At the r²SCAN+rVV10 level, orthorhombic La-Ti-Bi compound LaTiBi3 (space group Pbcm) shows an absolute value of the nuclear quadrupole coupling constant of titanium of 19.8 MHz and a highest ν_NQR(Ti) of 4.22 MHz.
According to DFT (r2SCAN), rhombohedral beryllium sulfide (BeS) (space group R3m) has an enthalpy of formation of -1.22 eV atom⁻¹. Experimentally, BeS (F-43m) has a formation enthalpy of -234 kJ/mol, or -1.213 eV/atom (298 K).
At the hybrid DFT (HSE06) level, orthorhombic germanium diselenide (GeSe2) (space group Fdd2) shows a calculated band gap of 2.48 eV. In experiments on GeSe2 (amorphous), the optical gap is 2.1 eV (298 K).
At the DFT (r2SCAN) level, LaCu2GeN (space group Cmcm) shows an interband imaginary permittivity ε″ at 0.5 eV of 41, an interband imaginary permittivity ε″ at 0.75 eV of 22, an interband imaginary permittivity ε″ at 1 eV of 18, an interband imaginary permittivity ε″ at 1.25 eV of 16, an interband imaginary permittivity ε″ at 1.5 eV of 13 and an interband imaginary permittivity ε″ at 2 eV of 8.1.